Calculations on Hf3Ir2PdGaAl2 in Amm2, No. 38 with PET-MAD-S 1.6 (machine-learned potential) yield a cell volume of 302.3 Å³ and a number of formula units Z of 2.

Calculations on Ti2HfCN2 in I4/mmm, No. 139 with PBE yield a unit cell volume (Z = 2) of 128.0 Å³.

Calculations on 2H-ZnS with SCAN yield a volume of the conventional unit cell (Z = 2) of 77.64 Å³.

Calculations on intermetallic TiTaMnPt in F-43m, No. 216 with AM05 yield a unit cell volume of 235.1 Å³ and a number of atoms in the cell of 16.

Calculations on CuTi2As3 (copper titanium arsenide) in P-4m2, No. 115 with r2SCAN yield a conventional cell volume (6 atoms) of 96.50 Å³ and a volume per atom of 16.08 Å³.

Calculations on Nb4O5 (niobium oxide) in Cmmm, No. 65 with r2SCAN yield a unit cell volume of 221.8 Å³ and a number of atoms in the cell of 18.

Calculations on Ca2MnSnO6 in P21/c with r2SCAN+U yield a volume of the conventional unit cell (20 atoms) of 227.0 Å³ and a volume per atom of 11.35 Å³.

With LDA, we obtain for NbCu2Al in Fm-3m a volume of the conventional unit cell (16 atoms) of 214.0 Å³ and a volume per atom of 13.37 Å³.

Calculations on Ba3Sc2O5F2 in I4/mmm, No. 139 with r2SCAN yield a unit cell volume (Z = 2) of 382.1 Å³.

With PBE+D3(BJ), we obtain for InGa2Al2Sb5 (indium gallium aluminum antimonide) in Imm2, No. 44 a cell volume V of 607.1 Å³ and a number of atoms in the cell of 20.

Calculations on intermetallic Pd3Mg2In in P-3m1, No. 164 with PBEsol yield a unit-cell volume of 96.57 Å³ and a number of formula units Z of 1.

With HSE06, we obtain for WIn2SbO8 in Cmmm, No. 65 a cell volume (Z = 2) of 294.7 Å³.

Calculations on intermetallic LaCuAl in Imm2, No. 44 with PET-OMat-S (machine-learned potential) yield a volume of the unit cell of 262.0 Å³ and a number of atoms in the cell of 12.

Calculations on intermetallic MnNi6In in P-6m2, No. 187 with r2SCAN yield a volume of the conventional unit cell (8 atoms) of 96.00 Å³.

With r2SCAN, we obtain for Pb3Zr2SnO9 (lead zirconium tin oxide) in Pm, No. 6 a unit cell volume of 216.3 Å³ and a number of atoms in the cell of 15.

With r2SCAN+rVV10, we obtain for PtSeTe in P3m1, No. 156 a unit cell volume (Z = 1) of 68.16 Å³.

Calculations on Ca2MgTe3 (calcium magnesium telluride) in P-3m1, No. 164 with PET-OMAD-S (machine-learned potential) yield a unit-cell volume of 175.1 Å³, a number of formula units Z of 1 and a volume per atom of 29.19 Å³.

With r2SCAN+rVV10, we obtain for intermetallic Fe7Al3 in C2/m, No. 12 a conventional cell volume of 244.0 Å³ and a number of formula units Z of 2.

With HSE06, we obtain for orthorhombic Sc2Mo3O12 a unit-cell volume (Z = 4) of 1249 Å³.

With PBEsol, we obtain for CaAs2O6 in P-31m a unit-cell volume (9 atoms) of 104.5 Å³ and a volume per atom of 11.61 Å³.

Calculations on ZnSnN2 in R3m with LDA yield a volume of the unit cell (hexagonal axes, 12 atoms) of 159.9 Å³.

Calculations on CaNi3Zn8 in C2 with r2SCAN yield a unit cell volume of 689.3 Å³, a number of atoms in the cell of 48 and a volume per atom of 14.36 Å³.

With r2SCAN+rVV10, we obtain for LaCu2Si2 (lanthanum copper silicide) in I4/mmm, No. 139 a volume of the conventional unit cell (Z = 2) of 168.7 Å³.

Calculations on V2WO8 (vanadium tungsten oxide) in Cm, No. 8 with r2SCAN yield a unit-cell volume (22 atoms) of 284.9 Å³ and a volume per atom of 12.95 Å³.

Calculations on Pb7S3SeTe3 in R3m, No. 160 with r2SCAN yield a volume of the conventional unit cell (hexagonal axes) of 1276 Å³ and a number of atoms in the cell of 42.

Calculations on intermetallic Ru5Cu in P-62m, No. 189 with PET-MAD-S 1.6 (machine-learned potential) yield a conventional cell volume (6 atoms) of 79.01 Å³.

With r2SCAN, we obtain for CaP2N4 in Ama2, No. 40 a unit-cell volume of 322.8 Å³ and a number of formula units Z of 4.

With r2SCAN+rVV10, we obtain for BaSnGe3O9 in P-6c2, No. 188 a unit-cell volume of 423.9 Å³ and a number of atoms in the cell of 28.

Calculations on PbTi2SnO6 in P4/mmm with PBEsol yield a unit cell volume (10 atoms) of 119.7 Å³.

With PBEsol, we obtain for intermetallic Sr7Ni2Pd15 in P-3m1, No. 164 a volume of the conventional unit cell (24 atoms) of 451.7 Å³.

With r2SCAN, we obtain for Ta2Mo2SiB6 in Cmmm, No. 65 a volume of the conventional unit cell (Z = 2) of 216.0 Å³.

Calculations on intermetallic Nb2Pd3 in I4/mmm, No. 139 with r2SCAN yield a volume of the conventional unit cell of 158.9 Å³ and a number of formula units Z of 2.